1. Ba2 O5 W1 (No. 62), +0.5% biaxial strain in the (001) plane: HSE06 largest Ba–ligand distance in the first coordination shell 3.033 Å, strain along the (001) plane normal -0.354 %